{"formula": "rock-salt KCl", "xc": "DFT (PBEsol)", "unit cell volume (Z = 4) [Å³]": 241.8}
{"formula": "CdHgZn2Se4", "sg": "Cm", "xc": "Stillinger-Weber (force field)", "unit cell volume [Å³]": 403.2, "number of formula units Z": 2, "volume per atom [Å³]": 25.20}